First-principles data

According to HSE06+D3, BaPb3O4 (Pm) has a conventional cell volume of 156.2 Å³, a number of formula units Z of 1 and a volume per atom of 19.53 Å³. At the Stillinger-Weber (force field) level, CdHg2Zn2Se5 (R3m) shows a conventional cell volume (hexagonal axes) of 1543 Å³ and a number of formula units Z of 6. At the LDA level, Hf3Ga (Pm-3n) shows a conventional cell volume of 151.1 Å³, a number of formula units Z of 2 and a volume per atom of 18.89 Å³. According to PET-OMat-S+D3(BJ) (machine-learned potential), InGaSeTe (P3m1) has a conventional cell volume of 237.6 Å³, a number of formula units Z of 2 and a volume per atom of 29.70 Å³. According to r²SCAN, SnHg3S4 (I-42m) has a conventional cell volume of 446.4 Å³, a number of atoms in the cell of 16 and a volume per atom of 27.90 Å³. At the r²SCAN level, GeSiC (Ima2) shows a conventional cell volume (Z = 4) of 163.7 Å³ and a volume per atom of 13.64 Å³. At the PET-OMat-S (machine-learned potential) level, YRhNi (Imma) shows a conventional cell volume of 199.0 Å³ and a number of atoms in the cell of 12. At the HSE06 level, SrCaZnP2 (Cmc2_1) shows a conventional cell volume of 488.6 Å³, a number of atoms in the cell of 20 and a volume per atom of 24.43 Å³. According to PBE, SrSc2NbO6 (R32) has a conventional cell volume (hexagonal axes, Z = 3) of 394.2 Å³. At the r²SCAN level, Gd(CO3)F (P-62m) shows a conventional cell volume of 201.6 Å³ and a number of formula units Z of 3. According to optB88-vdW, AgMgPdSn (F-43m) has a conventional cell volume of 296.1 Å³ and a number of atoms in the cell of 16. According to r²SCAN, Rh (P6_3/mmc) has a conventional cell volume (4 atoms) of 55.15 Å³. According to r²SCAN, In2BAsSb2 (I-4m2) has a conventional cell volume (12 atoms) of 322.7 Å³ and a volume per atom of 26.89 Å³. According to PBEsol, ZnCdMnNbO6 (P1) has a conventional cell volume (10 atoms) of 111.8 Å³. At the PBEsol level, Cr3Pd2 (I4/mmm) shows a conventional cell volume of 126.3 Å³ and a number of atoms in the cell of 10. At the PBE+D3(BJ) level, HfSSe (P3m1) shows a conventional cell volume of 68.58 Å³, a number of formula units Z of 1 and a volume per atom of 22.86 Å³. According to r²SCAN, EuPtAgGe2 (I-4m2) (remark: not the ground state) has a conventional cell volume (10 atoms) of 198.8 Å³ and a volume per atom of 19.88 Å³. At the PET-OMAD-S (machine-learned potential) level, Be2HgZnTe4 (Pmm2) shows a conventional cell volume of 210.5 Å³ and a number of formula units Z of 1. According to r²SCAN, Lu2CuO4 (I4/mmm) has a conventional cell volume of 163.9 Å³ and a number of formula units Z of 2. At the HSE06 level, SmIn5Al6O18 (Pmc21) shows a conventional cell volume (60 atoms) of 592.2 Å³ and a volume per atom of 9.870 Å³. At the PBEsol level, PdMoS4 (Imma) shows a conventional cell volume (24 atoms) of 457.7 Å³ and a volume per atom of 19.07 Å³. According to r2SCAN+rVV10, Sc3InBi2O4 (Amm2) has a conventional cell volume of 350.7 Å³ and a number of atoms in the cell of 20. According to LDA, GaAl2BSb4 (Pmm2) has a conventional cell volume of 202.4 Å³, a number of atoms in the cell of 8 and a volume per atom of 25.29 Å³. According to PBEsol, SrPd2AsP (I4mm) has a conventional cell volume of 182.7 Å³ and a number of atoms in the cell of 10.